* boron subphosphide (B6P) [R-3m]: PET-OMat-S (machine-learned potential) unit cell volume (hexagonal axes, 42 atoms) 368.1 Å³
* lanthanum yttrium vanadium oxide LaYV2O8 [I-4m2]: AM05 unit cell volume 341.8 Å³, number of formula units Z 2
* scandium yttrium nitride Sc4YN5 [R-3m]: DFT-LDA unit cell volume (hexagonal axes) 344.2 Å³, number of formula units Z 3, volume per atom 11.47 Å³
* strontium palladium bismuth phosphide SrPd2BiP [I4mm]: r²SCAN unit cell volume 219.2 Å³, number of atoms in the cell 10, volume per atom 21.92 Å³